Simulation summary

r2SCAN run on HfSn3S8 [R-3m] finished: lowest zone-center optical phonon frequency (negative if imaginary) = 40.47 cm-1, κ_l,avg (300 K) = 3.841 W/(m·K), basal-plane (⊥ c) lattice thermal conductivity at T = 300 K = 3.431 W/(m·K), lattice thermal conductivity parallel to c (300 K) = 4.660 W/(m·K), average lattice thermal conductivity of the isotopically pure crystal at 300 K = 3.878 W/(m·K)
r2SCAN run on BeZn4S4Te [R3m, rhombohedral], ε_[11-20] = -3.6%, uniaxial finished: lowest zone-center optical phonon frequency (negative if imaginary) = 36.55 cm-1
SevenNet-0 (machine-learned potential) run on AuGaSSe [I212121], on the lattice of AgGaSSe finished: lowest zone-center optical phonon frequency (negative if imaginary) = -29.59 cm-1
PBEsol run on MgZnSe2 [R3m] finished: lowest zone-center optical phonon frequency (negative if imaginary) = 50.30 cm-1, ⟨ε_∞⟩ = 6.006, direction-averaged n(0) = 2.451
SevenNet-0 (machine-learned potential) run on Hf3NbN3 [R3m, rhombohedral] finished: lowest zone-center optical phonon frequency (negative if imaginary) = 51.26 cm-1
PET-OMat-S (machine-learned potential) run on Ti4Ir3 [R-3, rhombohedral] finished: lowest zone-center optical phonon frequency (negative if imaginary) = 75.32 cm-1
PET-OMat-S (machine-learned potential) run on TaRu5CoAl5 [I-4m2, tetragonal] finished: lowest zone-center optical phonon frequency (negative if imaginary) = 113.0 cm-1
MACE-MPA-0 (machine-learned potential) run on Ca2La2CuAgP4 [Cm] finished: lowest zone-center optical phonon frequency (negative if imaginary) = 65.45 cm-1
r2SCAN run on Ir2PtNi [I-4m2, tetragonal] finished: lowest zone-center optical phonon frequency (negative if imaginary) = 138.8 cm-1
r2SCAN run on Pt3Ag2Cu [P-3m1] finished: lowest zone-center optical phonon frequency (negative if imaginary) = 32.22 cm-1
Stillinger-Weber (force field) run on Cd2Zn2SeTe3 [R3m, rhombohedral] finished: lowest zone-center optical phonon frequency (negative if imaginary) = 38.79 cm-1
PBEsol run on Sn5Pb4Si3 [P3m1, trigonal], at the lattice parameters of Sn5Ge4Si3 finished: lowest zone-center optical phonon frequency (negative if imaginary) = -35.19 cm-1
PBEsol run on ZrNbGe2Sb2 [P4mm, tetragonal], (001)-plane biaxial strain: -2% finished: lowest zone-center optical phonon frequency (negative if imaginary) = 109.8 cm-1
r2SCAN run on Ga4NP2As [Cm, monoclinic], ε_biax = +2.4% in the (001) plane, all other strains zero finished: lowest zone-center optical phonon frequency (negative if imaginary) = 73.90 cm-1
r2SCAN run on LuTaSe4 [P2/c] finished: lowest zone-center optical phonon frequency (negative if imaginary) = 52.18 cm-1
SevenNet-0 (machine-learned potential) run on KTiF5 [Immm, orthorhombic] finished: lowest zone-center optical phonon frequency (negative if imaginary) = -52.98 cm-1